When MgRh$_{2}$Ga$_{4}$ (space group P4$_{2}$/mnm) is calculated with DFT (r2SCAN), the calculated band gap is 0.00 eV.

We ran LDA (VWN) on Pb2HgSeTe2 (space group Imm2) and found that its calculated band gap is 0.00 eV.

We ran DFT (r2SCAN) on a (11$\bar{2}$0)-cut slab of Y$_{2}$CuAs$_{2}$ (film thickness ~8 Å, plane indexed on the ordered lattice, Li replacing the outermost Cu atoms) and found that its calculated band gap is 0.00 eV.

We ran DFT (LDA) on Ru$_{2}$O$_{5}$ (space group C2/m) and found that its calculated band gap is 0.00 eV.

When CdLaCuAsP (space group Cm) is calculated with DFT (r2SCAN), the calculated band gap is 0.28 eV.

We ran hybrid DFT (HSE06) on SrYNiTe$_{3}$ (space group C2/m) and found that its calculated band gap is 0.84 eV.

When Y3Rh2Sn (space group P4/mmm) is calculated with HISS, the calculated band gap is 0.00 eV.

We ran DFT (PBEsol) on Pt2PdFe9 (space group P4/mmm) (-0.5% uniaxial strain along [001]) and found that its calculated band gap is 0.00 eV.

We ran r²SCAN+rVV10 on Cs$_{2}$(O$_{2}$)Cl (space group C2/m) and found that its calculated band gap is 0.81 eV.

We ran hybrid DFT (HSE06) on Rb$_{2}$PtAs$_{2}$ (space group Cmcm) and found that its calculated band gap is 1.18 eV.

When GaCr2O5 (space group Cmcm) is calculated with r²SCAN+rVV10, the calculated band gap is 0.00 eV.

When Y3MoO6 (space group R-3) is calculated with hybrid DFT (HSE06), the calculated band gap is 3.20 eV.

When GaTiOF$_{5}$ (space group P1) is calculated with hybrid DFT (HSE06), the calculated band gap is 5.92 eV.

We ran DFT (r2SCAN) on ordered YAs$_{0.125}$P$_{0.375}$Sb$_{0.5}$ (space group I4/mmm) and found that its calculated band gap is 0.00 eV.

When RbSc$_{2}$Cl$_{7}$ (space group Cmmm) ((001) in-plane biaxial strain of -1.5%) is calculated with hybrid DFT (HSE06), the calculated band gap is 3.87 eV.

When SrZn4Sn (space group F-43m) is calculated with DFT (r2SCAN), the calculated band gap is 0.00 eV.

When GeBiF5 (space group C2/c) is calculated with sX-LDA, the calculated band gap is 3.85 eV.

We ran hybrid DFT (HSE06) on ordered Mg$_{0.5}$Cd$_{0.5}$Te (space group Pmc2$_{1}$) and found that its calculated band gap is 2.42 eV.

We ran r²SCAN+D3(BJ) on CNH6F (space group R3m) (+1% biaxial strain in the (0001) plane) and found that its calculated band gap is 6.75 eV.

When Ta$_{5}$Mo (space group Cmmm) is calculated with DFT (r2SCAN), the calculated band gap is 0.00 eV.

When ordered CdBeSe$_{0.5}$Te$_{1.5}$ (space group P3m1) is calculated with hybrid DFT (HSE06), the calculated band gap is 1.51 eV.

When SrAgBiS$_{3}$ (space group P2$_{1}$/m) is calculated with r²SCAN+rVV10, the calculated band gap is 1.46 eV.

We ran hybrid DFT (HSE06) on NaFeCmWO6 (space group P21) and found that its calculated band gap is 2.40 eV.

When Sr3MgOs2O9 (space group P-3m1) is calculated with hybrid DFT (HSE06), the calculated band gap is 2.44 eV.